{"formula": "FePd3Ni12", "sg": "P4/mmm", "xc": "EAM (force field)", "elastic constant C44 [GPa]": 97.12, "Poisson's ratio (Hill average)": 0.321, "longitudinal speed of sound in a polycrystal [km/s]": 5.059, "transverse speed of sound in a polycrystal [km/s]": 2.596, "elastic Debye temperature [K]": 380.5}
{"formula": "monoclinic Rb₃NpSe₄", "sg": "P2/c", "xc": "r2SCAN+rVV10 shifted to the HSE06 gap", "refractive index at 589 nm (at 9° from c)": 1.70, "refractive index at 589 nm (along b)": 1.79, "refractive index at 589 nm (nearly perpendicular to the bc plane)": 2.30}
{"formula": "orthorhombic Sr2Ge", "sg": "Pnma", "xc": "r2SCAN", "density [g/cm³]": 4.07, "energy above competing phases [meV/atom]": -59, "cohesive energy [eV/atom]": 3.14}
{"formula": "trigonal MgMoF₆", "sg": "P3̄1c", "case": "+0.8% (0001) biaxial strain", "xc": "r2SCAN", "magnetic moment [μB per atom]": 0.2}
{"formula": "Cu₂SiSe₃(010) on top of NaO(101̄0)", "xc": "r2SCAN+rVV10 with HSE06 band edges", "valence offset (film less substrate) [eV]": 0.37, "conduction offset (film less substrate) [eV]": -2.20}
{"formula": "tetragonal SrMgSbF", "sg": "P4/nmm", "case": "strontium vacancy", "xc": "DD-RSH-CAM", "transition level above valence band (0/-1) [eV]": 0.03, "transition level below conduction band (0/-1) [eV]": 1.94, "transition level above valence band (-1/-2) [eV]": 0.13, "transition level below conduction band (-1/-2) [eV]": 1.85}
{"formula": "trigonal Mg₂HgF₆", "sg": "P3̄1m", "xc": "r2SCAN", "electron mass (in the ab plane) [m_e]": 0.64, "electron mass (along c) [m_e]": 0.60}
{"formula": "monoclinic NaAuPaTe₃", "sg": "P2₁/m", "xc": "r2SCAN+rVV10 shifted to the HSE06 gap", "electronic permittivity": 9.81}
{"formula": "Ba3P6O6N8", "sg": "P-3", "case": "(0001) surface, ending in half a plane of Ba over Ba and 3 O", "xc": "r2SCAN", "surface energy [J/m²]": 0.9}
{"formula": "orthorhombic Sc₆Fe₂Rh", "sg": "Immm", "xc": "r2SCAN", "volume [Å³ per atom]": 19}
{"formula": "SrNiF6", "sg": "R-3m", "xc": "HLE17", "calculated smallest direct gap [eV]": 1.879}
{"formula": "orthorhombic Ni₂PdNpO₈", "sg": "Cmmm", "xc": "HSE06", "sizes of the largest moments within atomic spheres (Ni) [μB]": 1.81, "sizes of the largest moments within atomic spheres (Np) [μB]": 1.06, "sizes of the largest moments within atomic spheres (O) [μB]": 0.75, "sizes of the largest moments within atomic spheres (Pd) [μB]": 0.13}